Computed values

Cs5GdTe4 in P-4m2
functional: DFT-PBE
magnetic moment: 7.0 μB/formula unit

Ga2Se5 in P-1
functional: r2SCAN+rVV10
magnetic moment: 0.00 μB/formula unit

HfTi2Ni2 in C2/m
functional: DFT-r2SCAN
magnetic moment: 0.00 μB/formula unit

Ba5Mn2Te2F10 in R-3m
functional: r2SCAN+U
magnetic moment: 0.00 μB/formula unit

NaMn2O3 in P-31m
functional: r2SCAN+U
remark: the magnetic order is undecided
magnetic moment: 4.00 μB/formula unit

Hf2N2ICl in Pmmn
functional: r2SCAN+D4
magnetic moment: 0.00 μB/formula unit

Nd2O2(O2) in C2/m
functional: DFT-r2SCAN
remark: 4f moments left out
magnetic moment: 0.00 μB/formula unit

MnPbTeO6 in P312
functional: DFT-PBEsol
remark: not the ground state
magnetic moment: 3.00 μB/formula unit

LuBiCl6 in R-3
functional: r2SCAN+rVV10
magnetic moment: 0.00 μB/formula unit

Mo2CoNiPt3 in Cm
functional: DFT-r2SCAN
magnetic moment: 0.00 μB/formula unit

Mn6Ga2Ge in C2/m
functional: DFT-r2SCAN
remark: the magnetic order is undecided
magnetic moment: 0.00 μB/formula unit

KFePb2O6 in R3
functional: DFT (LDA)
remark: not the ground state; doubtful: it relaxed to a cell whose proportions differ from the given one's by over 8%
magnetic moment: 1.62 μB/formula unit

KTaWSi4N8 in Pmc21
functional: DFT-r2SCAN
magnetic moment: 0.00 μB/formula unit

K2AuCl4 in P4/mmm
functional: r2SCAN+rVV10
magnetic moment: 0.00 μB/formula unit

NbRu2Fe in P4/mmm
functional: DFT-r2SCAN
remark: other calculations of this phase find no net moment
magnetic moment: 4.53 μB/formula unit

pyrochlore Y2Ti2O7 in Fd-3m
functional: HSEsol
magnetic moment: 0.00 μB/formula unit

Ir2Co in C2/m
functional: BEEF-vdW
remark: other calculations of this phase find no net moment
magnetic moment: 2.02 μB/formula unit

Sr2CuPdCl8 in Fmmm
functional: DFT-PBEsol
remark: not the ground state; doubtful: two programs disagree under PBEsol
magnetic moment: 0.99 μB/formula unit

Na2NbSe2 in R3m
functional: r2SCAN+rVV10
magnetic moment: 0.00 μB/formula unit

Pd6Ag3Te in P21/m
functional: DFT-r2SCAN
magnetic moment: 0.00 μB/formula unit

GdB2C2 in P4/mbm
functional: DFT-r2SCAN
remark: other calculations of this phase find no net moment
magnetic moment: 7.08 μB/formula unit

Ce3Nd2O9 in I-4m2
functional: DFT-r2SCAN
remark: 4f moments left out
magnetic moment: 0.00 μB/formula unit

V6CrAl2 in P-3m1
functional: DFT-r2SCAN
magnetic moment: 0.00 μB/formula unit

CsNaO in P4/nmm
functional: DFT-r2SCAN
magnetic moment: 0.00 μB/formula unit